1. Ti4SnC2As in P-6m2: r2SCAN meta-GGA absorption cross section per particle volume (C_abs/V) for a small sphere immersed in water, 400 to 700 nm 13 μm²/μm³, absorption cross section per particle volume (C_abs/V) for a small sphere immersed in water, 700 to 1350 nm 5.0 μm²/μm³
2. ErCl₃ in C2/m: r2SCAN+rVV10 single-crystal elastic constant C11 32.4 GPa, single-crystal elastic constant C12 17.1 GPa, single-crystal elastic constant C13 4.5 GPa, single-crystal elastic constant C22 33.6 GPa, single-crystal elastic constant C23 3.8 GPa, single-crystal elastic constant C33 18.5 GPa
3. ZnRhF₆(0001) surface in R3̄, terminated by half a layer of Zn over 3 F: r2SCAN meta-GGA sphere-integrated magnetic moment of the topmost rhodium atoms 0.54 μ_B
4. ScAlSi₂ in I4̄m2: r2SCAN meta-GGA single-crystal elastic constant C11 171 GPa, single-crystal elastic constant C12 104 GPa, single-crystal elastic constant C13 51.1 GPa, single-crystal elastic constant C33 163 GPa, single-crystal elastic constant C44 46.2 GPa, single-crystal elastic constant C66 111 GPa
5. Zr₄SbAs₂P in P6̄m2: r2SCAN meta-GGA average Bader volume of Zr 14.7 Å^3, average Bader volume of Sb 31.7 Å^3, average Bader volume of As 25.8 Å^3, average Bader volume of P 25.9 Å^3
6. Sr3PdSn3 in C2/m: r2SCAN meta-GGA maximum ρλ over the transport axes 59.1 ×10⁻¹⁶ Ω m²
7. Pr₅Tl₃(110) surface in I4/mcm, terminated by Pr₂Tl₂ over 2 Pr and, on the other side, terminated by 2 Pr over Tl: r2SCAN meta-GGA mean specific surface energy 0.98 J/m², average tensile surface stress (τ11 + τ22)/2 0.5 N/m
8. La3Ir0.625Ta0.375O7 in Cmcm, random alloy: r2SCAN meta-GGA average sphere-integrated spin moment magnitude per Ir atom 0.79 μ_B, average sphere-integrated spin moment magnitude per O atom 0.05 μ_B